Computed values

Task: estimate the r²SCAN+U result for V₃Zn₂O₈ (C2/m, no. 12) (temperature: 300 K).
Answer: lattice thermal conductivity along the a axis within a single 100 nm grain 2.6 W/(m·K), b-axis κph within one 100 nm crystallite 3.4 W/(m·K) and κL along c in a single 100 nm grain 4.2 W/(m·K)

Q: What does r2SCAN give for Cu₂Pt₅ (C2/c, no. 15)?
A: The electronic density of states at the Fermi level N(EF) is 0.91 per eV per atom.

Task: estimate the PBEsol+DMFT at 600 K with a fixed double counting result for Ta6Mn23 (Fm-3m) (double counting: fixed, bands: pbesol, kelvin: 600).
Answer: share of the density of states projected onto magnetic ions at the poorer gap edge in dynamical mean-field theory (0 if there is no gap or a wide band sets it) 0.00 % and site-averaged persistent magnetic moment μ_Mn in DMFT 1.48 μB

Task: estimate the HSE06 result for Nb₂Ba₄O₉ (P6₃/m, no. 176).
Answer: calculated direct band gap 5.16 eV

Task: estimate the HSE06 result for a neutral Pd vacancy (next to 3 Tl and 6 Y) in YPdTl (P31m) (27-atom cell).
Answer: electronic density of states near the Fermi level (within about 0.4 eV) 0.501 states/eV per atom

Task: estimate the r²SCAN+rVV10 result for Sc₅SbTe₅ (C2/m, no. 12).
Answer: C46 -0.3 GPa

Task: estimate the HSE06 result for a H interstitial defect (Hᵢ) in barium orthogermanate (P2₁/c, no. 14).
Answer: (1+/1-) thermodynamic transition level above the valence band edge 4.14 eV and (1+/1-) thermodynamic transition level below the conduction band edge 1.69 eV

Task: estimate the r²SCAN+rVV10 result for InSr₂O₃I (P4/nmm, no. 129).
Answer: formation enthalpy -2.43 eV per atom

When Mn2BiO5 (Pbam) is measured, the Curie-Weiss temperature is -236 K (orthorhombic).
Task: estimate the r²SCAN+U result for mullite-type Mn₂BiO₅.
Answer: Curie–Weiss temperature 48 K

Task: estimate the r2SCAN result for ZnSr₃Ge₂ (Pnma, no. 62).
Answer: ρ × λ (worst axis) 296 ×10⁻¹⁶ Ω m²

Task: estimate the r2SCAN result for Cu₂PdSc₃ (P3̄m1, no. 164).
Answer: average Bader volume of Sc 11.3 Å³, average Bader volume of Pd 26.4 Å³ and average Bader volume of Cu 21.6 Å³

Q: What does r2SCAN give for Ba3SrAm2Ir2O12 (P-4)?
A: The magnetisation μ0M is 0.32 T and the spin polarisation P(EF) is 100 %.

Task: estimate the HSE06 result for TcCs₆P₄ (P6₃mc, no. 186).
Answer: highest Tc on-site moment magnitude within atom-centered spheres 0.37 μB

Task: estimate the HSEsol result for a (100) thin film of Au₃Pd₈ (around 8 Å thick, {510} surface in the parent cubic setting, substitutional Ag on the outermost Pd sites).
Answer: vacuum work function 4.85 eV

Task: estimate the r2SCAN result for molybdenum(VI) oxide (R3̄, no. 148).
Answer: net magnetic moment μ 0.00 μ_B/atom

Q: What does r2SCAN give for CoW (P6₃/mmc, no. 194)?
A: The ε″ (interband, 3 eV) is 25 and the ε″ (interband, 5 eV) is 13.